Computed values

When ScZrAl4 in F-43m is calculated with r2SCAN+SOC, the enthalpy of formation is -0.58 eV/atom.
We ran r2SCAN+rVV10 on C4H6ClN3O4 in P21/c and found that its zz component of the Cl electric-field-gradient tensor in its principal axis system is 0.43 ×10²¹ V/m², its quadrupole asymmetry parameter for chlorine is 0.83, its Cl NQCC (absolute value) is 0.851 MHz and its maximum chlorine nuclear quadrupole resonance (NQR) frequency is 0.471 MHz.
We ran DFT-PBEsol on a Ga_Cd center in Cd2Zn3O5 in Imm2 (1 in 6) and found that its computed ε(lowest unoccupied) − ε(highest occupied) is 0.000 eV.
When the (10-10) surface of YSeF in P63/mmc (10.5 Å film) is calculated with HISS+SOC (remark: doubtful: it includes the strain energy of another functional's geometry), the surface energy σ is 0.95 J/m^2.
When Pd3CrSe4 in P-43m is calculated with DFT-r2SCAN, the DOS(EF) is 0.79 per eV per atom.
We ran DFT-r2SCAN on Y3MgAg2 in P4/mmm and found that its width of the hyperbolic region is 0.00 eV and its mean imaginary part of the interband dielectric function from 800 to 2500 nm is 30.
When HfTi5Al3 in P63/mcm is calculated with DFT-r2SCAN, the computed electronic band gap Eg with SOC included is 0.00 eV.
When dehydroxylated pyrophyllite (Al2Si4O11) in P-1 is calculated with r2SCAN+rVV10, the total magnetic moment per atom is 0.00 μ_B/atom.
We ran r2SCAN+U on Na3MoF7 in Cm and found that its total magnetic moment per atom is 0.18 μ_B/atom.
When BiAlO3 in R3c (on the lattice of BiFeO3) is calculated with vdW-DF-C09, the computed minimum direct band gap is 3.055 eV.
We ran HSE06 + SOC on conduction electrons in CaGa2As2 in R-3m and found that its S (300 K, doping 1e+18 cm⁻³) is -402 μV/K, its S (300 K, doping 1e+19 cm⁻³) is -213 μV/K, its S (300 K, doping 1e+20 cm⁻³) is -74 μV/K and its S (300 K, doping 1e+21 cm⁻³) is -39 μV/K.
We ran DFT-PBEsol on CuAgB2S2Se2 in C2 (-1.6% biaxial strain in the (010) plane) and found that its ε(0) is 10.7.
When the (100) Cs2SnBr4I2 surface in I4/mmm (7.9 Å film) is calculated with DFT-HSE06, the E_vac − E_CBM is 4.67 eV.
When CsLiNpSe3 in Cmcm is calculated with r2SCAN+rVV10, the abs(m_spin) on Np (SOC) is 2.90 Bohr magnetons and the total spin magnetic moment with spin-orbit coupling is 2.88 μB per formula unit.
When Y3HfAl8 in R3m is calculated with DFT-r2SCAN, the mean imaginary part of the interband dielectric function from 800 to 2500 nm is 31.
We ran DFT-r2SCAN on NaNdO2 in R-3m and found that its mass density is 5.38 g/cm³ and its formation energy with respect to competing phases is 41 meV/atom.
We ran DFT-HSE06 on NaPa2UO8 in F222 and found that its computed minimum direct energy gap is 3.16 eV.
We ran DFT-r2SCAN on LaRh6Sn4 in P-6m2 and found that its plasma frequency is 3.19 eV, its Fermi velocity vF (rms) is 4.40 ×10⁵ m/s, its ρ0λ product is 22.3 ×10⁻¹⁶ Ω m², its lowest plasma frequency ωp is 3.15 eV, its ωp,max is 3.28 eV and its product of bulk resistivity and mean free path (ρ0λ) along the optimal axis is 22.1 ×10⁻¹⁶ Ω m².
We ran DFT-r2SCAN on Sr2CuRhO5 in Cmc21 and found that its distance to the convex hull is 87 meV/atom, its energy of cohesion is 4.84 eV/atom and its mass density is 6.02 g/cm³.
When the C_Si–V_Si center in 4H-silicon carbide is calculated with DFT-HSE06 (remark: C_Si–v_Si(+1) can rearrange into a lower defect; C_Si–v_Si can rearrange into a lower defect; v_Si can rearrange into a lower defect), the E_bind (isolated defects minus complex) for p-type limit, EF = Ev is 0.81 eV.
When BiTiWO6 in F-43m is calculated with DFT-r2SCAN, the total magnetic moment per atom is 0.00 μ_B/atom.
We ran r2SCAN+rVV10 on ThCu5Sb3 in Pm and found that its mass density is 8.83 g/cm³, its formation energy with respect to competing phases is 44 meV/atom, its energy of cohesion is 4.21 eV/atom and its density of states at the Fermi level is 0.29 per eV per atom.
When CrNpMoO6 in P-31c is calculated with r2SCAN+U, the cell volume per atom is 11.8 Å³/atom.
We ran DFT-r2SCAN on SrSc2S4 in Pnma and found that its averaged LO-phonon energy ELO is 44 meV.